First-principles data

| Compound | Space group | System | Theory | Remark | Result |
|---|---|---|---|---|---|
| TiVF6 | Fm-3m | (210) surface, ending in F (out of TiVF4) over half a plane of F, TiVF3 (out of TiVF4) and 2 F, from the bulk band edges | r2SCAN+U | - | surface electron affinity 4.71 eV |
| BiPtSe | P3m1 | - | r2SCAN meta-GGA | - | states at the Fermi level 0.49 per eV per atom |
| CsKOsBr6 | C2 | - | r2SCAN+rVV10 | - | volume 38.4 Å³/atom |
| ZnPt3Sr4 | No. 25 | - | r2SCAN meta-GGA | - | absorption of a small sphere in water (400 to 700 nm) 19 μm²/μm³; absorption of a small sphere in water (700 to 1350 nm) 9.0 μm²/μm³ |
| CsYMgSe3 | Cmcm | - | r2SCAN+rVV10 | - | electron mass (along a) 0.40 m_e; electron mass (along c) 0.70 m_e; electron mass (along b) 2.7 m_e |
| amorphous Ta84Zr16 oxide | - | - | r2SCAN with HSE06's shift | a learned potential made the glass | calculated Tauc gap 4.673 eV; refractive index at 633 nm 2.122 |
| IrZnMg2O6 | No. 146 | - | r2SCAN shifted to the HSE06 gap | - | refractive index at 589 nm (across c) 3.56; refractive index at 589 nm (along c) 3.29 |
| SnInPd4Sc2 | No. 166 | - | r2SCAN meta-GGA | - | interband ε2 (3 eV) 11; interband ε2 (5 eV) 12 |
| Zr3AuS | Cmcm | - | r2SCAN meta-GGA | - | colour CIELAB (L*) 78; colour CIELAB (a*) 1; colour CIELAB (b*) 4; colour CIELAB (C*) 4 |
| GaCdPS | No. 160 | Cd-site Eu (EuCd) | r2SCAN with HSE06 band edges | - | unpaired electrons (charge +1) 6; unpaired electrons (charge 0) 7 |
| perovskite HfSrS3 | No. 62 | interstitial Hf (Hf_{i}), in the growth limit that most favours this defect | r2SCAN with HSE06 band edges | further charges may be stable | formation energy with Fermi level in mid gap -0.47 eV |
| Fr3Lu(PO4)2 | P-3m1 | Zr on Lu's site | r2SCAN with HSE06 band edges | - | zero phonon line (hole capture at charge 0) 4.88 eV; mean phonon energy (hole capture at charge 0) 82 meV; emission peak if radiative (hole capture at charge 0) 3.51 eV; emission width at 300 K (hole capture at charge 0) 0.82 eV |
| CH5B9Br5Cs | P4/nmm | (100) surface, ending in H over 2 Br and B, from the bulk band edges | HSE06 hybrid DFT | - | surface electron affinity 2.81 eV |
| Co2Si | No. 225 | +2% (001) biaxial strain, out-of-plane dimension fixed | r2SCAN meta-GGA | - | mean distance to the nearest neighbour 2.293 Å; shortest distance from Si to its first shell of neighbours 2.293 Å; longest distance from Si to its first shell of neighbours 2.293 Å |
| Al3IrCa3Ge2 | No. 189 | - | r2SCAN meta-GGA | - | states at the Fermi level 0.70 per eV per atom |
| Li8In3 | R-3m | - | r2SCAN+rVV10 | - | net moment 0.00 μB/atom |
| AlZn2Hf2 | No. 127 | - | r2SCAN meta-GGA | - | energy of formation -0.34 eV/atom |
| NiPtO3 | R-3 | - | r2SCAN+U | - | electron density of states mass 8.0 m_e; effective density of conduction states at 300 K 5.7e+20 per cm³; distance to the next conduction band of its spin 0.01 eV; hole mass 9.7 m_e; hole density of states mass 16 m_e; effective density of valence states at 300 K 1.7e+21 per cm³ |
| RbNaRhCl6 | P312 | - | r2SCAN+rVV10 | - | energy above hull 99 meV/atom; cohesive energy 3.10 eV/atom; density 2.64 g/cm³ |
| GeNb3S6 | No. 193 | - | r2SCAN meta-GGA | metallic, and in good metals electrons carry most of the heat | bulk over shear modulus 1.38; longitudinal sound speed 5.45 km/s; transverse sound speed 3.31 km/s; mean sound speed 3.66 km/s; Debye temperature 403 K; minimum lattice thermal conductivity 0.92 W/(m K) |
| GaLaSi2 | No. 164 | - | r2SCAN meta-GGA | - | resistivity times mean free path along worst axis 53.9 ×10⁻¹⁶ Ω m² |
| HfTa2C2Si | No. 107 | - | WC | - | density of states within about 0.2 eV of the Fermi level 0.366 states/eV per atom |
| PdBaF4 | No. 70 | - | r2SCAN meta-GGA | - | nearest neighbours (Pd–F) 2.01 Å; nearest neighbours (Ba–F) 2.65 Å |
| Al5C3N | No. 194 | - | r2SCAN + spin-orbit coupling | - | undoped carriers of each sign (900 K) 2e+15 per cm³ |